[MACE-MPA-0 (machine-learned potential)] Al3Ge [P63/mmc, no. 194]: unit cell volume (8 atoms) = 136.1 Å³, volume per atom = 17.01 Å³
[r2SCAN+rVV10] 1T-germanium diiodide: unit cell volume = 106.5 Å³, number of formula units Z = 1
[MACE-MPA-0 (machine-learned potential)] RuCoCu4Al6 [P2/m, no. 10]: volume of the conventional unit cell (Z = 1) = 165.5 Å³, volume per atom = 13.79 Å³
[CHGNet 0.3.0 (machine-learned potential)] Cr2O3S3 [Cmmm]: volume of the unit cell (Z = 2) = 269.6 Å³
[r2SCAN+D4] lead hexaferrite [P63/mmc, no. 194]: unit cell volume = 685.4 Å³, number of atoms in the cell = 64
[DFT (r2SCAN)] NbTiS4 [Pmn21]: unit cell volume (Z = 2) = 233.4 Å³
[DFT (r2SCAN)] Rb2NaLuF6 [C2/m, no. 12]: volume of the conventional unit cell = 335.8 Å³, number of formula units Z = 2
[DFT (LDA)] Sc2GeS4 [R-3m, no. 166]: volume of the unit cell (hexagonal axes) = 441.7 Å³, number of atoms in the cell = 21, volume per atom = 21.03 Å³
[PET-OMat-S (machine-learned potential)] NbMo2Pt2Al6 [Cm]: volume of the unit cell (22 atoms) = 344.1 Å³
[r2SCAN+U] KFePdF6 [P4mm]: volume of the conventional unit cell = 138.3 Å³, number of atoms in the cell = 9
[hybrid DFT (HSE06)] CoPdSi2 [Pmc21, no. 26]: unit cell volume = 103.1 Å³, number of atoms in the cell = 8, volume per atom = 12.89 Å³
[r2SCAN+SOC] Zr4Cu2Au2AlGa3 [Cmm2, no. 35]: unit cell volume = 459.1 Å³, number of formula units Z = 2, volume per atom = 19.13 Å³
[PBE+D3(BJ)] HfZrS2Se2 [Pm, no. 6]: unit cell volume (6 atoms) = 138.6 Å³
[SevenNet-0 (machine-learned potential)] SrLa3Pd4As4 [C2/m]: unit cell volume = 552.1 Å³, number of atoms in the cell = 24
[r2SCAN+U] lanthanum cobalt manganite [C2/m, no. 12]: cell volume V = 235.8 Å³, number of atoms in the cell = 20
[DFT (PBE)] Ba2LaNbO6 [C2/m, no. 12]: volume of the unit cell (20 atoms) = 331.0 Å³
[PET-OMAD-S (machine-learned potential)] diindium tritelluride [Imm2, no. 44]: unit cell volume = 346.9 Å³, number of formula units Z = 2, volume per atom = 34.69 Å³
[PET-OMAD-S (machine-learned potential)] Pt2AuPd5 [I4/mmm, no. 139]: cell volume V = 238.4 Å³, number of formula units Z = 2
[optB86b-vdW] Eu3In2P4 [Pnnm, no. 58]: volume of the unit cell (Z = 2) = 439.0 Å³
[MACE-MPA-0 (machine-learned potential)] BaAlAsPO8 [P3m1, no. 156]: unit-cell volume = 178.4 Å³, number of atoms in the cell = 12
[DFT (r2SCAN)] CsK2BN2 [I4/mmm, no. 139]: volume of the conventional unit cell (Z = 2) = 253.1 Å³, volume per atom = 21.09 Å³
[DFT (PBEsol)] SrCaPtCuAl4 [Pm]: cell volume V (Z = 1) = 161.5 Å³
[DFT (PBEsol)] CoRu [Cmcm, no. 63]: cell volume = 93.42 Å³, number of formula units Z = 4, volume per atom = 11.68 Å³
[DFT (r2SCAN)] Yb2Fe3Si5 [P4/mnc, no. 128]: unit cell volume = 575.6 Å³, number of atoms in the cell = 40